Computed values

Cd1 F4 N4 Zn1 [No. 12] by DFT (LDA) (remark: doubtful: it includes the strain energy of another functional's geometry) => energy relative to the composition-weighted average of ZnN₂F₂ and CdN₂F₂ in their C2/m forms 7.690 meV atom⁻¹